Simulation summary

r²SCAN+rVV10 predicts that CsK2P [Fm-3m] has a volumetric mass density of 3.09 g/cc, a ΔE vs. competing phases of 1 meV atom⁻¹ and a cohesion energy of 1.90 eV/atom.

r2SCAN meta-GGA gives Ni4CuAl3 [R-3m] a volumetric mass density of 6.85 g/cc, a ΔE vs. competing phases of 8 meV atom⁻¹, a cohesion energy of 4.68 eV/atom and a Fermi-level density of states of 0.47 per eV per atom.